Computed values

Compound, Space group, Functional, Result
(NH4)2Nd2(CO3)(C2O4)3·2H2O, P-1, r2SCAN+rVV10 shifted to the HSE06 gap, refractive index n at 31° from [100] (λ = 589 nm) 1.62; n(589 nm) at 31° from the b axis 1.63; refractive index at 589 nm at 41° to the c axis 1.71
Fe2Li3Ni2O8, P-1, r2SCAN+U shifted to the HSE06 gap, n(589 nm) at 61° from the b axis 2.62; n(589 nm) at 38° from the b axis 2.89; refractive index at 589 nm at 20° to the c axis 3.44
C15H15N3O2S, P-1, r2SCAN+rVV10 shifted to the HSE06 gap, refractive index n at 47° from [100] (λ = 589 nm) 1.61; refractive index at 589 nm at 10° to the c axis 1.95; n(589 nm) at 42° from the b axis 2.45
F5Fr2Tl, P4/mmm, r2SCAN shifted to the HSE06 gap, ordinary refractive index at 589 nm 1.54; index of refraction for c-polarized light (589 nm) 1.53
silver bismuth sulfide (AgBiS2), C2/c, r2SCAN shifted to the HSE06 gap, "refractive index n at 14° from [100] (λ = 589 nm) 3.67; n (E ∥ b, λ = 589 nm) 3.82; refractive index at 589 nm at 24° to the c axis 4.29"
Ca4RaTe5, C2/m, r2SCAN shifted to the HSE06 gap+SOC, "n (E ∥ b, λ = 589 nm) 2.60; refractive index n at 52° from [100] (λ = 589 nm) 2.61; refractive index at 589 nm at 23° to the c axis 2.62"
Cl6InSnTl, P312, r2SCAN+rVV10 shifted to the HSE06 gap, ordinary refractive index at 589 nm 1.99; index of refraction for c-polarized light (589 nm) 1.95
MgO4Ti2, Imma, r2SCAN+U shifted to the HSE06 gap, "refractive index along the a axis at 589 nm 2.26; n (E ∥ b, λ = 589 nm) 2.37; index of refraction for c-polarized light (589 nm) 2.36"
C13H13BrF3NO5, P-1, r2SCAN+rVV10 shifted to the HSE06 gap, n(589 nm) at 25° from the b axis 1.53; refractive index n at 30° from [100] (λ = 589 nm) 1.70; refractive index at 589 nm at 21° to the c axis 1.82
Br5ClCs2Pa, I4mm, r2SCAN+rVV10 shifted to the HSE06 gap, ordinary refractive index at 589 nm 1.77; index of refraction for c-polarized light (589 nm) 1.76
LaTe6Tl3Tm2, C2/m, r2SCAN+rVV10 shifted to the HSE06 gap, "n (E ∥ b, λ = 589 nm) 3.42; refractive index n at 6° from [100] (λ = 589 nm) 3.43; index of refraction at 589 nm almost perpendicular to the ab-plane 3.48"
K3Pa2UN6, C2/m, r2SCAN shifted to the HSE06 gap, "refractive index at 589 nm normal to the ab plane 2.10; refractive index along the a axis at 589 nm 2.49; n (E ∥ b, λ = 589 nm) 2.49"
TlCr5S8, C2/m, r2SCAN shifted to the HSE06 gap, "refractive index n at 26° from [100] (λ = 589 nm) 3.32; refractive index at 589 nm at 41° to the c axis 3.44; n (E ∥ b, λ = 589 nm) 3.54"
Br5CoK3, I4/mcm, r2SCAN+U+rVV10 shifted to the HSE06 gap, ordinary refractive index at 589 nm 1.75; index of refraction for c-polarized light (589 nm) 1.76
Np2O7Rb2Sr, I4/mmm, r2SCAN shifted to the HSE06 gap, ordinary refractive index at 589 nm 2.00; index of refraction for c-polarized light (589 nm) 1.99
Br8Co2CsSr, P-1, r2SCAN+U+rVV10 shifted to the HSE06 gap, refractive index at 589 nm at 36° to the c axis 1.53; refractive index n at 49° from [100] (λ = 589 nm) 1.78; n(589 nm) at 15° from the b axis 1.97